Sn₃Rh₂Ca₂ in No. 12 by r2SCAN -> energy above hull 44 meV/atom, cohesive energy 4.22 eV/atom, states at Fermi level 0.45 per eV per atom, unenhanced Sommerfeld coefficient 7.35 mJ/(mol K²), density 6.79 g/cm³, formation energy with spin-orbit coupling -0.674 eV/atom
ZnPdHf in No. 189 by r2SCAN -> energy above hull 17 meV/atom, cohesive energy 4.54 eV/atom, states at Fermi level 0.54 per eV per atom, unenhanced Sommerfeld coefficient 3.84 mJ/(mol K²), density 11.51 g/cm³, formation energy with spin-orbit coupling -0.566 eV/atom
In₂Au₅ in No. 12 by r2SCAN -> energy above hull 29 meV/atom, cohesive energy 3.26 eV/atom, states at Fermi level 0.29 per eV per atom, unenhanced Sommerfeld coefficient 4.76 mJ/(mol K²), density 14.75 g/cm³, formation energy with spin-orbit coupling -0.133 eV/atom
ZnAuIrNb in No. 99 by r2SCAN -> energy above hull 36 meV/atom, cohesive energy 4.99 eV/atom, states at Fermi level 0.43 per eV per atom, unenhanced Sommerfeld coefficient 4.04 mJ/(mol K²), density 14.55 g/cm³, formation energy with spin-orbit coupling -0.379 eV/atom
AuIrBa₂Ge in No. 129 by r2SCAN -> energy above hull 64 meV/atom, cohesive energy 4.36 eV/atom, states at Fermi level 0.66 per eV per atom, unenhanced Sommerfeld coefficient 7.75 mJ/(mol K²), density 7.86 g/cm³, formation energy with spin-orbit coupling -0.642 eV/atom
SnCuOS in No. 129, fixed CuGeOS cell by PBEsol+DMFT -> electronic heat capacity coefficient γ 5.140 mJ/(mol K²)
Co₄CP in No. 70 by PBEsol+DMFT -> electronic heat capacity coefficient γ 13.890 mJ/(mol K²)
PdSr₂K₃O₆ in No. 12 by r2SCAN -> energy above hull 66 meV/atom, cohesive energy 3.97 eV/atom, states at Fermi level 0.63 per eV per atom, unenhanced Sommerfeld coefficient 17.9 mJ/(mol K²), density 4.25 g/cm³
Sc₃GeTe₂ in No. 15 by r2SCAN -> energy above hull 18 meV/atom, cohesive energy 4.66 eV/atom, states at Fermi level 0.40 per eV per atom, unenhanced Sommerfeld coefficient 5.64 mJ/(mol K²), density 5.33 g/cm³, formation energy with spin-orbit coupling -1.238 eV/atom
Ba2PtAg3Sn4 in P-4m2 by r2SCAN -> energy above hull 55 meV/atom, cohesive energy 3.64 eV/atom, states at Fermi level 0.49 per eV per atom, unenhanced Sommerfeld coefficient 11.4 mJ/(mol K²), density 8.02 g/cm³, formation energy with spin-orbit coupling -0.491 eV/atom
PdO₂F₅ in No. 1, at 1 gigapascals by PBEsol+DMFT -> electronic heat capacity coefficient γ 37.256 mJ/(mol K²)
V₂RuTa₃N₆ in No. 174 by PBEsol+DMFT -> electronic heat capacity coefficient γ 22.50 mJ/(mol K²)
amorphous Ge₀.₄₆Se₀.₃₄Si₀.₁₅Te₀.₀₅ by r2SCAN+rVV10 (remark: a learned potential made the glass) -> vibrational entropy at 300 K 4.33 k_B per atom, zero-point energy 32.9 meV/atom
NbFe₃Sr₃Si₂O₁₄ in No. 150 by r2SCAN+U -> volume at 300 K 13.53 Å³/atom, density at 300 K 4.29 g/cm³, static bulk modulus 96 GPa, bulk modulus at 0 K 94 GPa, bulk modulus at 300 K 93 GPa, heat capacity at constant pressure at 300 K 426 J/(mol K)
PtMg₃N in No. 221 by r2SCAN -> energy above hull 142 meV/atom, cohesive energy 3.85 eV/atom, states at Fermi level 0.32 per eV per atom, unenhanced Sommerfeld coefficient 3.80 mJ/(mol K²), density 6.48 g/cm³, formation energy with spin-orbit coupling -0.704 eV/atom
Np₃InK₄Se₈ in No. 166 by r2SCAN+rVV10 -> energy above hull 35 meV/atom, cohesive energy 4.27 eV/atom, states at Fermi level 0.11 per eV per atom, unenhanced Sommerfeld coefficient 4.2 mJ/(mol K²), density 5.65 g/cm³, formation energy with spin-orbit coupling -1.522 eV/atom
Ga₄PdRuSc₂ in No. 38 by r2SCAN -> energy above hull 38 meV/atom, cohesive energy 4.40 eV/atom, states at Fermi level 0.63 per eV per atom, unenhanced Sommerfeld coefficient 12.00 mJ/(mol K²), density 7.16 g/cm³
Ag₂Pd₂La₇ in No. 44 by r2SCAN -> energy above hull 41 meV/atom, cohesive energy 4.15 eV/atom, states at Fermi level 0.88 per eV per atom, unenhanced Sommerfeld coefficient 22.9 mJ/(mol K²), density 6.84 g/cm³
Ta5Cr in P4/mmm by PBEsol+DMFT -> electronic heat capacity coefficient γ 20.226 mJ/(mol K²)
CoFe₂La₈ in No. 2 by r2SCAN -> energy above hull 189 meV/atom, cohesive energy 3.99 eV/atom, states at Fermi level 0.82 per eV per atom, unenhanced Sommerfeld coefficient 21.2 mJ/(mol K²), density 6.28 g/cm³
Cu₅BaSi₂ in No. 71 by r2SCAN -> energy above hull 89 meV/atom, cohesive energy 3.99 eV/atom, states at Fermi level 0.29 per eV per atom, unenhanced Sommerfeld coefficient 5.52 mJ/(mol K²), density 6.13 g/cm³
Al₂RuTi in No. 216 by PET-OMAD-S (machine-learned potential) -> lowest optical phonon at the zone centre (negative if imaginary) 162.6 cm⁻¹, mean linear thermal expansion coefficient at 300 K 11.07 10⁻⁶/K, mean Grüneisen parameter at 300 K 1.997, heat capacity at constant pressure at 300 K 90.36 J/(mol K), entropy at 298.15 K 105.44 J/(mol K)
NbSnSrN₃ in No. 60 by PET-MAD, harmonic, at constant volume, on a structure that the potential relaxed and DFT didn't -> harmonic heat capacity at 298 K by a learned potential 120.6 J/(mol K)
Ga₄Ni₃Co in No. 139 by r2SCAN -> energy above hull 46 meV/atom, cohesive energy 4.08 eV/atom, states at Fermi level 0.31 per eV per atom, unenhanced Sommerfeld coefficient 5.84 mJ/(mol K²), density 8.93 g/cm³
Ni₂₆Ce₉P₁₂ in No. 187 by r2SCAN -> energy above hull 40 meV/atom, cohesive energy 5.03 eV/atom, states at Fermi level 0.83 per eV per atom, unenhanced Sommerfeld coefficient 92.1 mJ/(mol K²), density 7.82 g/cm³
Zr₂Sc₄Ge₃C₃ in No. 15 by r2SCAN -> energy above hull 66 meV/atom, cohesive energy 5.99 eV/atom, states at Fermi level 0.36 per eV per atom, unenhanced Sommerfeld coefficient 10.1 mJ/(mol K²), density 5.10 g/cm³
GaRu₃Ge₂ in No. 191, 60% unlike-species pairs, P6/mmm ordering by PBEsol+DMFT -> electronic heat capacity coefficient γ 23.988 mJ/(mol K²)
RbTc(PO4)2 in C2/m by r2SCAN -> energy above hull 28 meV/atom, cohesive energy 5.19 eV/atom, states at Fermi level 0.20 per eV per atom, unenhanced Sommerfeld coefficient 5.6 mJ/(mol K²), density 3.47 g/cm³
ZrY₂N₃ in No. 139 by r2SCAN -> energy above hull 33 meV/atom, cohesive energy 6.66 eV/atom, states at Fermi level 0.18 per eV per atom, unenhanced Sommerfeld coefficient 2.64 mJ/(mol K²), density 6.31 g/cm³
Ga₈SbAs₇ in No. 216 by r2SCAN -> isochoric heat capacity (50 K) 110 J/(mol K), isochoric heat capacity (100 K) 240 J/(mol K), isochoric heat capacity (200 K) 344 J/(mol K), isochoric heat capacity (298 K) 373 J/(mol K), isochoric heat capacity (600 K) 392 J/(mol K), isochoric heat capacity (1000 K) 397 J/(mol K)
MoV₃O₆ in No. 146 by harmonic phonons (r2SCAN+U, with PBEsol+U's Born charges) -> zero-point energy by r2SCAN+U 68.5 meV per atom, vibrational entropy at 298 K by r2SCAN+U 167 J/(mol K), harmonic heat capacity at 298 K by r2SCAN+U 190 J/(mol K)
PbSnSi₂O₈ in No. 10 by PBEsol -> lowest optical phonon at the zone centre (negative if imaginary) 98.08 cm⁻¹, mean linear thermal expansion coefficient at 300 K 4.813 10⁻⁶/K, mean Grüneisen parameter at 300 K 1.108, heat capacity at constant pressure at 300 K 213.0 J/(mol K), entropy at 298.15 K 198.1 J/(mol K)